Calculated properties

When monoclinic NbMoO4 (C2/m) is calculated with r²SCAN+D4, the unit cell volume is 272.2 Å³ and the number of formula units Z is 4. We ran r²SCAN+D3(BJ) on orthorhombic ordered MoS0.5Se1.5 (Pmn2_1) and found that its unit-cell volume is 237.8 Å³, its number of atoms in the cell is 12 and its volume per atom is 19.82 Å³. We ran HSE06 on tetragonal Ca2Ag8BiSb (P-4m2) and found that its volume of the unit cell (Z = 1) is 259.3 Å³ and its volume per atom is 21.61 Å³. When PbSb2O6-type CaSb2O6 is calculated with PBEsol, the conventional cell volume is 120.0 Å³ and the number of atoms in the cell is 9.